Calculated properties

compound & symmetry & case & functional & remark & result \\
\hline
SrFe₇O₁₂ (strontium iron oxide) & Im-3 & - & MACE-MPA-0 (machine-learned potential) & - & lowest zone-centre optic mode frequency (negative when imaginary) -95.56 cm^-1 \\
SrPd₄Si₂ (strontium palladium silicide) & P4₂/mnm & - & PBEsol & - & density of states within about 0.4 eV of the Fermi energy 0.457 states/eV per atom; Voigt–Reuss–Hill shear modulus 55.80 GPa; Young's modulus (Voigt–Reuss–Hill average) 147.9 GPa; C11 184.4 GPa; C12 110.3 GPa; C13 118.0 GPa \\
Y-Co-Ru compound Y₂Co₃Ru & R-3m & - & r²SCAN & - & m(Y) -0.28 Bohr magnetons; m(Co) 1.68 Bohr magnetons; m(Ru) 0.94 Bohr magnetons \\
Mg₄RbP₂As & P4/mmm & - & PBEsol & - & calculated band gap E_g 1.03 eV \\
alpha-Mg₂C₃ & - & 600 K & r²SCAN & - & 50% thermal conductivity accumulation frequency 116 cm^-1; 90% thermal conductivity accumulation frequency 279 cm^-1 \\
TlV₂P₄O₁₄ & P-1 & - & r2SCAN+U & - & electron effective mass in a direction tilted 3 degrees from the a axis 1.6 m_e; conduction-band effective mass 3° off the ac-plane normal 18 m_e \\
ordered K₁.₅Na₀.₅PuO₃ & C2/c & - & r2SCAN+U & - & J_s 0.47 T \\
Pnma ZrGe(001)/I-42d AgGaTe₂(110) stack & - & - & r2SCAN+rVV10 & - & shortest interfacial contact distance 2.62 angstrom; dipole-induced potential shift at the interface -0.63 eV \\
Y₃O₂F₅ & Pnma & 300 K & r²SCAN & - & κ_L along a 3.8 W/(m K); phonon thermal conductivity along b 2.0 W/(m K); lattice thermal conductivity κ_l in the c direction 3.0 W/(m K) \\
Sr2PtAg2 & Cmcm & - & r²SCAN & - & perceptual lightness L* 74; color coordinate a* 1; b* value 5; chroma in the CIE L*a*b* colour space 5 \\
ordered Zr₀.₂₅Ti₀.₇₅Se₃ & Cm & under uniaxial strain of +1% in the [100] direction & HSE06+D3 & - & mean atomic volume 22.5 A^3/atom \\
wurtzite NH₄F & - & - & r2SCAN+rVV10 & - & average atomic basin volume of nitrogen from Bader analysis 17.6 Å³; average atomic basin volume of hydrogen from Bader analysis 2.4 Å³; average atomic basin volume of fluorine from Bader analysis 18.2 Å³ \\
amorphous Hf0.7Mg0.3O1.7 on 4H-SiC & - & - & r2SCAN with hybrid band edges & a learned potential made the glass & barrier height for holes going from 4H-SiC to Hf₀.₇Mg₀.₃O₁.₇ 2.07 eV \\
Sr₂IrO₄ (strontium iridium oxide) & I4/mmm & - & r²SCAN & - & electric field gradient (EFG) V_zz at strontium nuclei -3.44 ×10²¹ V/m²; Sr quadrupolar asymmetry parameter η_Q 0.00; modulus of the strontium nuclear quadrupole coupling e²Qq/h 25.4 MHz; frequency of the uppermost Sr NQR line 4.23 MHz \\
CuIrO₄ (copper iridium oxide) & Cmmm & (110) face, terminated by a half-occupied layer of Cu over O & r²SCAN & - & work function Φ 5.56 eV \\
Cmcm ZrSi₂(010)/P-3m1 ZrSe₂(0001) stack & - & - & r2SCAN+rVV10 & - & shortest interfacial contact distance 2.68 angstrom; dipole-induced potential shift at the interface -1.10 eV \\
Ti₂MoC₂ (titanium molybdenum carbide) & C2/m & - & r²SCAN & - & elastic modulus c11 373 GPa; elastic modulus c12 83.8 GPa; elastic modulus c13 159 GPa; elastic modulus c22 366 GPa; elastic modulus c23 137 GPa; elastic modulus c33 411 GPa \\
Ti₃MoGa₂C₂ (titanium molybdenum gallium carbide) & P3m1 & - & r²SCAN & - & mean atomic volume 13.4 A^3/atom \\
Ti₅Ga₂C₃ (titanium gallium carbide) & R-3m & - & r²SCAN & - & modulus of elasticity in shear 129 GPa; Young's modulus E 306 GPa \\
Mg3Au3Ga2 & C2/m & - & r²SCAN & - & B_0 82 GPa \\
Sc3NiZn2 & C2/m & Pd substituting for Ni, 1 in 4 & PBEsol & - & density of states within about 0.4 eV of the Fermi energy 0.753 states/eV per atom \\
Sr₂LaGaO₅ (strontium lanthanum gallium oxide) & Fmmm & H interstitial (Hᵢ), at the allowed chemical potentials that minimize its formation energy & r2SCAN with HSE06 band edges & - & formation energy at the VBM for charge state +1 -1.84 eV; formation energy at the VBM for charge state -1 4.86 eV \\
B₂CS & I-42d & electron transport & r2SCAN + SOC & - & maximum S²σ/τ at 300 K 8.7 ×10¹⁰ W/(m K² s); maximum S²σ/τ at 600 K 25 ×10¹⁰ W/(m K² s); maximum S²σ/τ at 900 K 42 ×10¹⁰ W/(m K² s) \\
Ta2CTe2 & R-3m & - & rVV10 & - & C33 61.87 GPa; C44 5.61 GPa; Poisson's ratio (Voigt–Reuss–Hill average) 0.306 \\